DFT results

compound; space group; functional; result
Bi2AgLiS4; #10; r2SCAN shifted to the HSE06 gap+SOC; "n_∞ 3.68; electronic dielectric constant 13.5; optical constant n at 589 nm 4.42; static electronic birefringence 0.223; 589 nm birefringence 0.269; direct optical absorption onset E_onset at 1 μm⁻¹ 1.44 eV"
CsCuPuS3; Cmcm; r2SCAN+rVV10 shifted to the HSE06 gap; "n_∞ 2.60; electronic dielectric constant 6.77; optical constant n at 589 nm 3.29; static electronic birefringence 0.652; 589 nm birefringence 1.655; direct optical absorption onset E_onset at 1 μm⁻¹ 1.72 eV"
AlCuGe2S6; #15; r2SCAN shifted to the HSE06 gap; "n_∞ 2.46; electronic dielectric constant 6.04; optical constant n at 589 nm 2.67; static electronic birefringence 0.033; 589 nm birefringence 0.044; direct optical absorption onset E_onset at 1 μm⁻¹ 2.62 eV"
CsFeS2O8; #164; r2SCAN+U shifted to the HSE06 gap; "n_∞ 1.66; electronic dielectric constant 2.75; optical constant n at 589 nm 1.71; static electronic birefringence 0.003; 589 nm birefringence 0.008; Abbe number V_d 15"
AuRb3H4; #59; r2SCAN shifted to the HSE06 gap; "n_∞ 1.96; electronic dielectric constant 3.85; optical constant n at 589 nm 2.09; static electronic birefringence 0.079; 589 nm birefringence 0.134; Abbe number V_d 8.7"
C6H11Cl5OZr; #2; r2SCAN+rVV10 shifted to the HSE06 gap; "n_∞ 1.73; electronic dielectric constant 2.98; optical constant n at 589 nm 1.76; static electronic birefringence 0.078; 589 nm birefringence 0.087; Abbe number V_d 30"
C5H9GdN2O8; #20; r2SCAN+rVV10 shifted to the HSE06 gap; "n_∞ 1.59; electronic dielectric constant 2.52; optical constant n at 589 nm 1.61; static electronic birefringence 0.062; 589 nm birefringence 0.063; Abbe number V_d 50"
NiNa6F8; #225; r2SCAN+U shifted to the HSE06 gap; "n_∞ 1.36; electronic dielectric constant 1.84; optical constant n at 589 nm 1.36; Abbe number V_d 85; direct optical absorption onset E_onset at 1 μm⁻¹ 8.07 eV; calculated absorption onset energy minus bandgap 1.55 eV"
HgPbBr2; #166; r2SCAN+rVV10 shifted to the HSE06 gap; "n_∞ 2.28; electronic dielectric constant 5.18; optical constant n at 589 nm 2.45; static electronic birefringence 0.000; 589 nm birefringence 0.009; direct optical absorption onset E_onset at 1 μm⁻¹ 2.70 eV"
ordered Na0.2Li0.8I; #139; r2SCAN shifted to the HSE06 gap+SOC; "n_∞ 1.98; electronic dielectric constant 3.92; optical constant n at 589 nm 2.04; static electronic birefringence 0.001; 589 nm birefringence 0.001; Abbe number V_d 24"
C8H10N2O7S; #2; r2SCAN+rVV10 shifted to the HSE06 gap; "n_∞ 1.70; electronic dielectric constant 2.90; optical constant n at 589 nm 1.74; static electronic birefringence 0.260; 589 nm birefringence 0.300; Abbe number V_d 24"
MnCo3Li3O8; #12; r2SCAN+U shifted to the HSE06 gap; "n_∞ 2.29; electronic dielectric constant 5.23; optical constant n at 589 nm 2.40; static electronic birefringence 0.297; 589 nm birefringence 0.350; Abbe number V_d 15"
Tl4La3PuS8; R-3m; r2SCAN+rVV10 shifted to the HSE06 gap; "n_∞ 2.38; electronic dielectric constant 5.67; optical constant n at 589 nm 2.48; static electronic birefringence 0.022; 589 nm birefringence 0.031; direct optical absorption onset E_onset at 1 μm⁻¹ 2.97 eV"
PuSr2Br6; #12; r2SCAN+rVV10 shifted to the HSE06 gap; "n_∞ 1.95; electronic dielectric constant 3.81; optical constant n at 589 nm 1.77; static electronic birefringence 0.391; 589 nm birefringence 0.180; direct optical absorption onset E_onset at 1 μm⁻¹ 1.46 eV"
C13H21Cl2Ir; #2; r2SCAN+rVV10 shifted to the HSE06 gap; "n_∞ 1.77; electronic dielectric constant 3.14; optical constant n at 589 nm 1.81; static electronic birefringence 0.106; 589 nm birefringence 0.125; Abbe number V_d 30"
BaAu2F12; P1; r2SCAN+rVV10 shifted to the HSE06 gap; "n_∞ 1.75; electronic dielectric constant 3.06; optical constant n at 589 nm 1.79; static electronic birefringence 0.031; 589 nm birefringence 0.034; Abbe number V_d 25"
Cr2AmP4O14; #2; r2SCAN+U shifted to the HSE06 gap; "n_∞ 1.84; electronic dielectric constant 3.38; optical constant n at 589 nm 1.75; static electronic birefringence 0.162; 589 nm birefringence 0.449; direct optical absorption onset E_onset at 1 μm⁻¹ 1.82 eV"
PaIn3Sr2Se6; #12; r2SCAN+rVV10 shifted to the HSE06 gap; "n_∞ 2.73; electronic dielectric constant 7.47; optical constant n at 589 nm 3.13; static electronic birefringence 0.208; 589 nm birefringence 0.372; direct optical absorption onset E_onset at 1 μm⁻¹ 2.26 eV"
ZnRb4H6; #8; r2SCAN shifted to the HSE06 gap; "n_∞ 1.64; electronic dielectric constant 2.69; optical constant n at 589 nm 1.69; static electronic birefringence 0.020; 589 nm birefringence 0.027; Abbe number V_d 19"
SnFe2LaO6; #1; r2SCAN+U shifted to the HSE06 gap; "n_∞ 2.15; electronic dielectric constant 4.63; optical constant n at 589 nm 2.24; static electronic birefringence 0.074; 589 nm birefringence 0.085; direct optical absorption onset E_onset at 1 μm⁻¹ 3.14 eV"
La2HCl3; #12; r2SCAN+rVV10 shifted to the HSE06 gap; "n_∞ 3.09; electronic dielectric constant 9.53; optical constant n at 589 nm 2.18; static electronic birefringence 0.697; 589 nm birefringence 0.432; direct optical absorption onset E_onset at 1 μm⁻¹ 0.70 eV"
C6H13InO3; #1; r2SCAN+rVV10 shifted to the HSE06 gap; "n_∞ 1.59; electronic dielectric constant 2.54; optical constant n at 589 nm 1.61; static electronic birefringence 0.046; 589 nm birefringence 0.052; Abbe number V_d 47"
Rb4OBrCl; #63; r2SCAN+rVV10 shifted to the HSE06 gap; "n_∞ 1.60; electronic dielectric constant 2.56; optical constant n at 589 nm 1.63; static electronic birefringence 0.035; 589 nm birefringence 0.093; direct optical absorption onset E_onset at 1 μm⁻¹ 2.36 eV"
AlNaSeS; #24; r2SCAN shifted to the HSE06 gap; "n_∞ 2.05; electronic dielectric constant 4.22; optical constant n at 589 nm 2.13; static electronic birefringence 0.036; 589 nm birefringence 0.034; Abbe number V_d 20"